{"formula": "CrBe2TlF8", "sg": "R-3", "xc": "r²SCAN + spin-orbit coupling", "orbital moments (spins along c, Cr) [μB]": -0.027, "orbital moments (spins along a, Cr) [μB]": -0.027}
{"formula": "RhNiFeV", "sg": "Pmmm", "xc": "r²SCAN + spin-orbit coupling", "orbital moments (spins along a, V) [μB]": -0.010, "orbital moments (spins along a, Ni) [μB]": 0.020, "orbital moments (spins along b, V) [μB]": -0.017}